Simulation summary

With r2SCAN+rVV10 with HSE06 band edges, we obtain for rhombohedral NaHoS<sub>2</sub>(10-14) covered by cubic InSb(110) (remark: 4f levels left out) a valence offset (film less substrate) of 1.50 eV and a conduction offset (film less substrate) of -1.52 eV.

With r2SCAN, we obtain for KBaAsO<sub>4</sub> (space group Pnma) a bulk modulus of 53 GPa.

Calculations on N on O's site in Bi2O2(SeO4) (space group Ccce) (site 16i at 0.16 0.18 0.41) with HSE06 (remark: further charges may be stable) yield a transition level above valence band (+3/-1) of 1.95 eV and a transition level below conduction band (+3/-1) of 1.58 eV.

Calculations on Pb<sub>4</sub>SnSe<sub>2</sub>Te<sub>3</sub> (space group R3m) (-4.5% biaxial strain in the (0001) plane, other dimensions held) with PBEsol yield a theoretical band gap of 0.00 eV.

With r2SCAN shifted to the HSE06 gap, we obtain for nine-layer rhombohedral BaRuO<sub>3</sub> a theoretical onset above band gap of 0.13 eV, an onset of direct absorption at 10 per μm of 1.54 eV and an efficiency of an ideal solar cell 0.5 μm thick by direct absorption of 28.2 %.

With r2SCAN with HSE06 band edges, we obtain for lithium on the magnesium site (LiMg) in ordered Mg<sub>0.75</sub>Hg<sub>0.25</sub>S (space group P-43m) (remark: further charges may be stable) a transition level above valence band (+1/-1) of 0.88 eV and a transition level below conduction band (+1/-1) of 2.10 eV.

Calculations on a native oxygen interstitial (O<sub>i</sub>) in tetragonal perovskite PbTiO<sub>3</sub> (in the growth that favours it most) with r2SCAN with HSE06 band edges (remark: further charges may be stable) yield a formation energy with Fermi level in mid gap of 1.85 eV.

Calculations on BiNbO4 (space group P2/c) with PBEsol yield a lowest optical phonon at the zone centre (negative if imaginary) of 66.27 cm⁻¹, a mean electronic relative permittivity of 6.997 and a long-wavelength refractive index (mean over directions) of 2.645.

Calculations on N3SO2F (space group Cc) (at 1.5 GPa) with PET-OMAD-S+D3(BJ) (machine-learned potential) (remark: without LO-TO splitting) yield a highest zone-center phonon of 2299 cm-1.

Calculations on V<sub>2</sub>RuSi (space group F-43m) with r2SCAN yield a bulk modulus of 224 GPa.

With r2SCAN+rVV10, we obtain for BaThTe4 (space group C2/m) a volume of 35.3 Å³/atom.

With r2SCAN+rVV10, we obtain for orthorhombic Au1 La2 Te1 (space group Cmcm, No. 63) a states at the Fermi level of 0.76 per eV per atom.

Calculations on Ba<sub>3</sub>Ta<sub>4</sub>O<sub>12</sub> (space group Im-3m) with r2SCAN yield a mean phonon frequency (Ba) of 120 cm-1, a mean phonon frequency (Ta) of 177 cm-1 and a mean phonon frequency (O) of 418 cm-1.

With r2SCAN, we obtain for Sr3NiO4 (space group Pmmm) a density of 5.38 g/cm³, an energy above competing phases of 1 meV/atom and a cohesive energy of 5.22 eV/atom.

Calculations on Dy<sub>3</sub>Cu<sub>4</sub>Si<sub>4</sub> (space group Immm) with r2SCAN yield a reflectance (450 nm) of 47 %, a reflectance (550 nm) of 45 %, a reflectance (633 nm) of 50 % and a reflectance (650 nm) of 50 %.

With r2SCAN, we obtain for Ni<sub>3</sub>GeAs (space group Pmmn) a mean Bader charge (Ni) of 0.01 e, a mean Bader charge (Ge) of 0.15 e and a mean Bader charge (As) of -0.18 e.

With r2SCAN, we obtain for Ag<sub>5</sub>TeS<sub>6</sub> (space group C2/m) a states at Fermi level with spin-orbit coupling of 0.57 per eV per atom.

With r2SCAN+U, we obtain for CuMo<sub>2</sub>O<sub>7</sub> (space group P2/c) a magnetic moment of 0.00 μB/atom.

With PBEsol, we obtain for ErPdBi (space group F-43m) a lowest optical phonon at the zone centre (negative if imaginary) of 113.8 cm⁻¹.

With HSE06, we obtain for Fe<sub>3</sub>Co<sub>2</sub>Ni<sub>7</sub> (space group C2) (-2% biaxial strain in the (001) plane) a magnetic moment of 1.54 μB/atom.

Calculations on Sr<sub>3</sub>Si<sub>4</sub>P<sub>6</sub>(10-1) (space group P2<sub>1</sub>/m) (SrSi-terminated, with 2 P beneath, from the bulk band edges) with HSE06 yield a surface ionization energy of 3.25 eV.

With r2SCAN, we obtain for Sr<sub>2</sub>Ag<sub>16</sub>In (space group R3m) a plasma frequency of 4.95 eV, a rms Fermi velocity of 7.43 ×10⁵ m/s, a resistivity times mean free path of 16.0 ×10⁻¹⁶ Ω m², a lowest plasma frequency of 4.62 eV, a highest plasma frequency of 5.54 eV and a resistivity times mean free path along best axis of 13.8 ×10⁻¹⁶ Ω m².

Calculations on K2LiBP2O8 (space group P21/c) with r2SCAN yield an energy above hull of 0.0 meV/atom, a cohesive energy of 5.32 eV/atom and a density of 2.63 g/cm³. When K2LiBP2O8 (monoclinic) is measured, the density is 2.632 g/cm³ (from X-ray cell).

With r2SCAN + spin-orbit coupling, we obtain for orthorhombic Ba1 Ca1 Mg1 Sb2 (space group Cmc21, No. 36) (remark: The undoped crystal's own electrons and holes change the coefficient by 10 μV/K or more up to 10¹⁸ per cm³ at 600 K and up to 10¹⁹ at 900 K, and the second set's often at heavier doping and lower temperature too. Those values hang on the gap, and on giving electrons and holes the same relaxation time. r2SCAN usually makes a gap too narrow. HSE06 gives these bands a gap of 0.63 eV) a undoped conductivity over relaxation time (a, 300 K) of 9.6e-05 ×10¹⁸ per Ω m s, a undoped conductivity over relaxation time (a, 600 K) of 0.034 ×10¹⁸ per Ω m s, a undoped conductivity over relaxation time (a, 900 K) of 0.32 ×10¹⁸ per Ω m s, a undoped conductivity over relaxation time (b, 300 K) of 3.2e-05 ×10¹⁸ per Ω m s, a undoped conductivity over relaxation time (b, 600 K) of 0.011 ×10¹⁸ per Ω m s and a undoped conductivity over relaxation time (b, 900 K) of 0.093 ×10¹⁸ per Ω m s.

Calculations on In2S3 (space group I41/amd) with r2SCAN yield a shear modulus of 22 GPa and a Young's modulus of 59 GPa.

With r2SCAN, we obtain for Zr8C3N2 (space group C2/m) a density of 6.47 g/cm³, an energy above competing phases of 27 meV/atom, a cohesive energy of 7.14 eV/atom and a states at Fermi level of 0.36 per eV per atom.

Calculations on Mn<sub>2</sub>Pd<sub>2</sub>Au<sub>3</sub> (space group C2/m) with r2SCAN yield a nearest neighbours (Mn–Pd) of 2.72 Å, a nearest neighbours (Au–Au) of 2.79 Å and a nearest neighbours (Mn–Au) of 2.81 Å.

Calculations on B19 MoIr (space group Pmma) (-1% uniaxial strain along [001]) with r2SCAN (remark: without LO-TO splitting) yield a highest zone-center phonon of 228 cm-1.

Calculations on ordered MgS<sub>0.25</sub>Te<sub>0.75</sub> (space group Cm) (+2% biaxial strain in the (001) plane) with PBEsol+D3(BJ) yield a volume of 29.5 Å³/atom.

With r2SCAN, we obtain for the 193Ir Mössbauer spectrum of Mn2Ir5GaB2 (space group P4/mbm) a mean isomer shift against Ir metal of -0.55 mm/s.

Calculations on Pd<sub>7</sub>B<sub>3</sub>(10-10) (space group P6<sub>3</sub>mc) with r2SCAN yield a surface energy of 1.60 J/m2.

Calculations on Hg<sub>2</sub>Mo<sub>2</sub>TeO<sub>9</sub> (space group P2<sub>1</sub>/c) with r2SCAN yield a field gradient Vzz (Te) of -50.5 ×10²¹ V/m² and a field gradient's asymmetry (Te) of 0.33.